## GeO₂(101̄0) (P3₁21) on top of LaFeO₃(110) (Pnma)
r²SCAN+rVV10 results
shortest distance across: 1.70 Å

## Cmc21 MoP2(111) on Fm-3m Mg2Si(111)
r²SCAN+rVV10 results
shortest distance across: 2.45 Å
interface dipole: 1.86 eV

## LiGa(111) (Fd3̄m) on top of CaUO₄(011̄2) (R3̄m)
r²SCAN+rVV10 results
shortest distance across: 1.83 Å
interface dipole: -1.30 eV

## TaNi₂(001) (I4/mmm) on top of ThOTe(001) (P4/nmm)
r²SCAN+rVV10 results
shortest distance across: 2.40 Å
interface dipole: 0.38 eV

## MoP₂(010) (Cmc2₁) on top of GaTe(201̄) (C2/m)
r²SCAN+rVV10 results
shortest distance across: 3.00 Å
interface dipole: 0.53 eV

## Re(101̄0) (P6₃/mmc) on top of BaO(100) (Fm3̄m)
r²SCAN+rVV10 results
shortest distance across: 1.95 Å
interface dipole: 3.90 eV

## Ta₃Al₂C(100) (P4₁32) on top of CaO(100) (Fm3̄m)
r²SCAN+rVV10 results
shortest distance across: 1.89 Å
interface dipole: 3.17 eV

## Sn(101) (I4₁/amd) on top of K₃AuO(110) (Pm3̄m)
r²SCAN+rVV10 results
shortest distance across: 2.04 Å
interface dipole: 3.46 eV

## NbC(100) (Fm3̄m) on top of BaSnF₆(101̄0) (R3̄)
r²SCAN+rVV10 results
shortest distance across: 2.13 Å
interface dipole: -0.550 eV

## YbHg(100) (Pm3̄m) on top of AlP(100) (F4̄3m)
r²SCAN+rVV10 results
shortest distance across: 2.68 Å
interface dipole: -2.44 eV

## SiO₂(101) (P4₁2₁2) on top of Ta₂O₅(100) (C2/c)
r²SCAN+rVV10 results
shortest distance across: 1.64 Å

## TbMg(100) (Pm3̄m) on top of Cu₂CdGeTe₄(001) (I4̄2m)
r²SCAN+rVV10 results
shortest distance across: 2.73 Å
interface dipole: -1.85 eV

## HfIr₃(111) (Pm3̄m) on top of Ar(111) (Fm3̄m)
r²SCAN+rVV10 results
shortest distance across: 3.42 Å
interface dipole: 0.523 eV

## NbN(101̄0) (P6̄m2) on top of InSe(0001) (P6₃/mmc)
r²SCAN+rVV10 results
shortest distance across: 3.26 Å
interface dipole: 0.02 eV

## Ta(100) (Im3̄m) on top of Ga₂O₃(011̄2) (R3̄c)
r²SCAN+rVV10 results
shortest distance across: 2.03 Å
interface dipole: -0.137 eV

## C(110) (Fd3̄m) on top of LaYO₃(001) (Pnma)
r²SCAN+rVV10 results
shortest distance across: 1.35 Å

## SiO₂(100) (P4₁2₁2) on top of MgWO₄(010) (P2/c)
r²SCAN+rVV10 results
shortest distance across: 1.69 Å

## Tc(0001) (P6₃/mmc) on top of GaTe(201̄) (C2/m)
r²SCAN+rVV10 results
shortest distance across: 2.59 Å
interface dipole: 0.72 eV

## Fm-3m Au(110) on I4/mmm Sm2O2Te(102), fit 3
r²SCAN+rVV10 results
shortest distance across: 2.30 Å
interface dipole: 1.92 eV

## R3c BiAlO3(11-20) on Fm-3m CaF2(110)
r²SCAN+rVV10 results
shortest distance across: 2.26 Å

## TaNi₂(110) (I4/mmm) on top of Bi₂Te₃(0001) (R3̄m)
r²SCAN+rVV10 results
shortest distance across: 2.59 Å

## ZrW₂(111) (Fd3̄m) on top of Nb₂O₅(100) (C2/c)
r²SCAN+rVV10 results
shortest distance across: 2.07 Å
interface dipole: -1.52 eV

## Cu(110) (Fm3̄m) on top of Na₂PtO₂(001) (Immm)
r²SCAN+rVV10 results
shortest distance across: 2.08 Å
interface dipole: 2.54 eV

## Au(111) (Fm3̄m) on top of BiVO₄(110) (C2/c)
r²SCAN+rVV10 results
shortest distance across: 2.40 Å
interface dipole: 0.662 eV

## MoO₂(101̄) (P2₁/c) on top of Cu₂CdSnTe₄(101) (I4̄2m)
r²SCAN+rVV10 results
shortest distance across: 1.91 Å
interface dipole: 0.08 eV

## Pm-3m YPd3(110) on Pnma LaLuO3(100)
r²SCAN+rVV10 results
shortest distance across: 2.16 Å

## MgSc₂S₄(100) (Fd3̄m) on top of Ba₂HfS₄(001) (I4/mmm)
r²SCAN+rVV10 results
shortest distance across: 2.44 Å

## NbN(100) (Fm3̄m) on top of ZnIn₂Te₄(100) (I4̄)
r²SCAN+rVV10 results
shortest distance across: 2.82 Å
interface dipole: -2.30 eV

## CaTi₂O₄(001) (Cmcm) on top of BaSb₂O₆(112̄0) (P3̄1m)
r²SCAN+rVV10 results
shortest distance across: 1.70 Å
interface dipole: -1.75 eV

## Ag(100) (Fm3̄m) on top of RbH(100) (Fm3̄m)
r²SCAN+rVV10 results
shortest distance across: 2.01 Å
interface dipole: 3.66 eV

## MoTe₂(001) (P2₁/m) on top of As₂Te₃(001) (C2/m)
r²SCAN+rVV10 results
shortest distance across: 3.35 Å
interface dipole: 0.07 eV

## Pm-3m NiAl(110) on Fm-3m Rb2Se(110)
r²SCAN+rVV10 results
shortest distance across: 2.51 Å
interface dipole: 2.44 eV